compound  space group  theory  remark  result
Co3Pt3Ni  R3m  DFT (PBEsol)  another spin order may be lower  magnetic moment 6.82 μB/formula unit
Ca3PBr3  Pm-3m  r²SCAN+rVV10  -  total spin moment 0.00 μB per formula unit
BPO4  Cc, #9  DFT (PBE)  -  net magnetic moment 0.00 μB per formula unit
Na2LaAcO2N2H2  C2/m, #12  DFT (r2SCAN)  -  total magnetic moment per formula unit 0.00 μ_B
CrSiTe3  R-3  r²SCANh  -  net magnetisation 3.0 μB per formula unit
Co3Si  P63/mmc  DFT (PBEsol)  -  total magnetic moment per formula unit 0.00 μ_B
RbAgFeF6  Imm2  r²SCAN+U  -  magnetic moment per formula unit 0.00 μB
KCdSb  Pnma, #62  HSE06+D3  -  net magnetic moment 0.00 μB per formula unit
WGeSi  I4mm, #107  r²SCAN+rVV10  -  total magnetic moment 0.00 μB per formula unit
Y4NiTe  Pnma  DFT (r2SCAN)  -  net magnetic moment 1.57 μB/formula unit
HgCuAl2O4  P-6m2, #187  DFT (PBE)  -  magnetic moment 0.30 μB per formula unit
MgCd3  Pm-3m, #221  DFT (r2SCAN)  -  total magnetic moment 0.00 μB per formula unit